| Formula | Space group | Method | Result |
|---|---|---|---|
| cubic AcCuO3 | Pm-3m, #221 | r²SCAN | electrons per atom (filled shells, Cu 3d) 8.9; band centre from the Fermi level (filled shells, Cu 3d) -3.68 eV; electrons per atom (filled shells, Ac 6d) 1.0; band centre from the Fermi level (filled shells, Ac 6d) -3.05 eV; electrons per atom (filled shells, Ac 5f) 0.4; band centre from the Fermi level (filled shells, Ac 5f) -2.81 eV |
| Pd3Cu13 | Amm2 | r²SCAN | electrons per atom (filled shells, Pd 4d) 9.5; band centre from the Fermi level (filled shells, Pd 4d) -3.08 eV; electrons per atom (filled shells, Cu 3d) 9.8; band centre from the Fermi level (filled shells, Cu 3d) -2.73 eV |
| rhombohedral Y8GeAs3Se4 | R-3m, #166 | r²SCAN | electrons per atom (filled shells, Y 4d) 2.0; electrons per atom (filled shells, Ge 4s) 1.3; band centre from the Fermi level (filled shells, Ge 4s) -8.61 eV; electrons per atom (filled shells, Ge 4p) 3.3; band centre from the Fermi level (filled shells, Ge 4p) -2.07 eV; electrons per atom (filled shells, As 4s) 1.5 |
| monoclinic PtCuGa | C2/m, #12 | r²SCAN | electrons per atom (filled shells, Ga 4p) 2.4; band centre from the Fermi level (filled shells, Ga 4p) -4.71 eV |
| orthorhombic SbCl3F6 | Cmce, #64 | r2SCAN+rVV10 | electrons per atom (filled shells, Sb 5s) 0.6; band centre from the valence band top (filled shells, Sb 5s) -8.10 eV; electrons per atom (filled shells, Sb 5p) 0.8; band centre from the valence band top (filled shells, Sb 5p) -4.85 eV; electrons per atom (filled shells, Cl 3p) 4.5; band centre from the valence band top (filled shells, Cl 3p) -3.11 eV |
| C15H13ClN2O2 | P-1 | r2SCAN+rVV10 | electrons per atom (filled shells, N 2p) 3.3; band centre from the valence band top (filled shells, N 2p) -5.06 eV; electrons per atom (filled shells, Cl 3p) 5.1; band centre from the valence band top (filled shells, Cl 3p) -3.67 eV |
| rhombohedral Sr7Al10 | R-3m, #166 | r²SCAN | electrons per atom (filled shells, Al 3p) 2.6; band centre from the Fermi level (filled shells, Al 3p) -2.28 eV |
| rhombohedral Cs8OCl3F3 | R-3m, #166 | r2SCAN+rVV10 | electrons per atom (filled shells, F 2p) 5.9; band centre from the valence band top (filled shells, F 2p) -3.64 eV |
| Cs5Au4At | I4/m | r²SCAN | electrons per atom (filled shells, Cs 5p) 6.0; band centre from the valence band top (filled shells, Cs 5p) -7.64 eV; electrons per atom (filled shells, Au 5d) 10; band centre from the valence band top (filled shells, Au 5d) -1.16 eV; electrons per atom (filled shells, At 6p) 5.7; band centre from the valence band top (filled shells, At 6p) -0.87 eV |
| monoclinic SmCoC2 | Cc, #9 | r²SCAN | electrons per atom (filled shells, Sm 5d) 2.0; band centre from the Fermi level (filled shells, Sm 5d) -3.72 eV; electrons per atom (filled shells, Co 3d) 7.8; band centre from the Fermi level (filled shells, Co 3d) -1.84 eV; electrons per atom (filled shells, C 2p) 3.2; band centre from the Fermi level (filled shells, C 2p) -5.13 eV |
| trigonal Ba3La2MoO9 | P-3m1, #164 | r²SCAN | electrons per atom (filled shells, Mo 4d) 3.3; band centre from the valence band top (filled shells, Mo 4d) -4.18 eV; electrons per atom (filled shells, O 2p) 4.9; band centre from the valence band top (filled shells, O 2p) -1.59 eV |
| monoclinic CsNaMoS4 | P2_1/m, #11 | r2SCAN+rVV10 | electrons per atom (filled shells, Cs 5p) 6.0; band centre from the valence band top (filled shells, Cs 5p) -7.40 eV; electrons per atom (filled shells, Mo 4d) 4.9; electrons per atom (filled shells, S 3p) 4.6; band centre from the valence band top (filled shells, S 3p) -1.81 eV |
| rhombohedral Ba4MgIr3O12 | R-3m, #166 | r²SCAN | electrons per atom (filled shells, Ba 5p) 5.9; band centre from the Fermi level (filled shells, Ba 5p) -12.06 eV; electrons per atom (filled shells, Ir 5d) 6.5; band centre from the Fermi level (filled shells, Ir 5d) -4.57 eV; electrons per atom (filled shells, O 2p) 5.0; band centre from the Fermi level (filled shells, O 2p) -3.84 eV |
| monoclinic Na2Tl3GaI6 | C2/m, #12 | r2SCAN+rVV10 | electrons per atom (filled shells, Tl 6s) 2.0; band centre from the valence band top (filled shells, Tl 6s) -4.51 eV; electrons per atom (filled shells, Tl 6p) 0.9; electrons per atom (filled shells, Ga 4s) 2.0; band centre from the valence band top (filled shells, Ga 4s) -3.48 eV; electrons per atom (filled shells, Ga 4p) 1.1 |
| monoclinic PbSn3S4 | Pm, #6 | r2SCAN+rVV10 | electrons per atom (filled shells, Pb 6s) 1.9; band centre from the valence band top (filled shells, Pb 6s) -7.72 eV; electrons per atom (filled shells, Pb 6p) 1.6; electrons per atom (filled shells, Sn 5s) 1.8; band centre from the valence band top (filled shells, Sn 5s) -5.84 eV; electrons per atom (filled shells, Sn 5p) 1.8 |
| hexagonal YNi3Ga2 | P-62m, #189 | r²SCAN | electrons per atom (filled shells, Y 4d) 2.1; band centre from the Fermi level (filled shells, Y 4d) -2.94 eV; electrons per atom (filled shells, Ni 3d) 8.9; band centre from the Fermi level (filled shells, Ni 3d) -2.00 eV; electrons per atom (filled shells, Ga 4s) 1.2; band centre from the Fermi level (filled shells, Ga 4s) -7.16 eV |